First-principles data

Rh₂P(100) on top of Bi₂OS₂(001)
functional: r2SCAN+rVV10
remark: this method failed a lab check: work of separation
work of separation: 2.36 J/m^2

TlGa3Al2N6 (space group P3m1)
functional: PBEsol
remark: without LO-TO splitting
ω_max(Γ): 793 cm-1

La₂HfO₅ (space group Pnma)
functional: r²SCAN
average phonon frequency of the La atoms: 132 cm-1
average phonon frequency of the Hf atoms: 160 cm-1
average phonon frequency of the O atoms: 379 cm-1

Nb₂W₃Mo₃ (space group Immm)
functional: r²SCAN
absorptive part of the interband relative permittivity at 0.5 eV: 24
absorptive part of the interband relative permittivity at 0.75 eV: 20
absorptive part of the interband relative permittivity at 1 eV: 31
absorptive part of the interband relative permittivity at 1.25 eV: 34
absorptive part of the interband relative permittivity at 1.5 eV: 33
absorptive part of the interband relative permittivity at 2 eV: 23

La₂TaON₃ (space group Immm)
functional: HSE06
computed band-gap energy: 1.26 eV

LaCu₂ (space group P6/mmm)
functional: r²SCAN
abs. cross section per particle volume (small sphere in water, 400–700 nm): 27 μm²/μm³
abs. cross section per particle volume (small sphere in water, 700–1350 nm): 3.0 μm²/μm³

Sr₃Fe₂Cu₂As₄ (space group P2/c)
functional: r²SCAN
d(log moment)/d(log volume): 0.33
bulk modulus: 64.8 GPa

KCuSe (space group P63/mmc)
functional: AMSET without the carriers' screening of phonons (r2SCAN's bands fitted to HSE06's, with spin-orbit coupling)
hole mobility at 600 K (AMSET): 16 cm²/(V s)
(S²σ)_max for hole doping (AMSET, T = 600 K): 16.6 μW/(cm K²)
p-type Seebeck coefficient S (10¹⁹ cm⁻³, 600 K, AMSET): 418 μV/K
ZT_max (p-type, T = 600 K, κ_ph assumed): 0.55
hole mobility μ_h at 600 K along the second-highest-mobility axis (AMSET): 23 cm²/(V s)
intrinsic hole–polar-phonon scattering rate at 600 K: 194.5 per ps